DFT results

- InGa₂Al₃As₆ in P3m1, No. 156: GFN1-xTB (tight binding) volume per atom 22.9 Å^3/atom
- Ag₂CuAsS₄ in I4̄, No. 82, holes in the valence band: HSE06 with spin–orbit coupling thermoelectric power at 300 K and a carrier density of 1e+18 cm⁻³ 602 uV/K, thermoelectric power at 300 K and a carrier density of 1e+19 cm⁻³ 406 uV/K, thermoelectric power at 300 K and a carrier density of 1e+20 cm⁻³ 223 uV/K, thermoelectric power at 300 K and a carrier density of 1e+21 cm⁻³ 83 uV/K
- C₄H₉ClO₂S in P2₁/c, No. 14: r²SCAN+rVV10 shear modulus of elasticity 5.7 GPa, Young's modulus E 15.0 GPa, Poisson's ratio 0.31, mass density 1.54 g/cm³, bulk modulus of elasticity 12.3 GPa, Ranganathan–Ostoja-Starzewski anisotropy index 1.7
- Sc₂TiAlN in P4/mmm, No. 123: r2SCAN meta-GGA L* 77, a* value 0.00, CIELAB b* -4, metric chroma C*ab 4
- YRe₂Ga₂C in P4/mmm, No. 123: DFT (PBEsol) (remark: without LO-TO splitting) maximum zone-center phonon frequency (no LO-TO splitting) 610 cm-1
- Nb₃Te₄(101̄0) on Sn(110): r²SCAN+rVV10 interfacial work of separation 1.10 J m⁻², shortest nearest-neighbour distance across the interface 2.83 Å, ΔΦ (Nb₃Te₄ relative to Sn) -0.84 eV
- HfZr₂NiIr₂Al₃ in Amm2, No. 38: r2SCAN meta-GGA avg. Bader charge (Hf) 1.69 e, avg. Bader charge (Zr) 1.65 e, avg. Bader charge (Ni) -3.05 e, avg. Bader charge (Ir) -3.01 e, avg. Bader charge (Al) 1.37 e
- La2Pd3AuSi4 in P-4m2: r2SCAN meta-GGA volume-normalized absorption cross section of a small nanosphere in water (400–700 nm) 21 μm²/μm³, volume-normalized absorption cross section of a small nanosphere in water (700–1350 nm) 7.4 μm²/μm³
- ZrTeS₄ in P2/m, No. 10: r²SCAN+rVV10 shifted to the HSE06 gap refractive index approximately perpendicular to (001) at a wavelength of 589 nm 3.24, refractive index at 589 nm in a direction 4° from the a axis 5.27, refractive index nb at 589 nm 5.25
- CuGa₁₅S₁₆ in P3m1, No. 156: HSE06+D3 mass density 4.05 g/cm³
- Sc3ZnC in Pm-3m: r2SCAN meta-GGA shear modulus of elasticity 74.2 GPa, Young's modulus E 178 GPa, Poisson's ratio 0.20, mass density 3.89 g/cm³, bulk modulus of elasticity 99.7 GPa, Ranganathan–Ostoja-Starzewski anisotropy index 0.02
- BaCu in R3̄m, No. 166: r²SCAN+rVV10 energy above the convex hull 0.0 meV per atom, cohesive energy per atom 3.20 eV atom⁻¹, mass density 4.79 g/cm³
- CoPtPd2 in I-4m2: HSEsol theoretical bandgap 0.00 eV
- SnS (stannous sulfide) in Cmcm, No. 63, holes in the valence band: HSE06 with spin–orbit coupling largest ratio of power factor to scattering time at 300 K 9.5 ×10¹⁰ W/(m K² s), largest ratio of power factor to scattering time at 600 K 22 ×10¹⁰ W/(m K² s), largest ratio of power factor to scattering time at 900 K 37 ×10¹⁰ W/(m K² s)
- Sc₆Bi₅Te in C2/m, No. 12: r2SCAN meta-GGA formation energy per atom -0.93 eV atom⁻¹
- InAsSe₃ in C2/m, No. 12, missing Se atom, crystallographic site 4i, (x, y, z) = (0.43, 0, 0.81): DD-RSH-CAM (remark: further charges may be stable) transition level ε(+2/+1) measured from the VBM 0.85 eV, transition level ε(+2/+1) measured down from the CBM 0.35 eV, transition level ε(+1/0) measured from the VBM 1.06 eV, transition level ε(+1/0) measured down from the CBM 0.15 eV